Computed values

HSE (33% exact exchange) defect energies in mass action gives GaSb containing 10^20.12 Zn atoms/cm³, grown at 695 °C and anion richness 0.9 (0 = anion-poor, 1 = anion-rich) (remark: in holes, at the solubility limit) a doping limit in cm⁻³ (log10) of 20.51.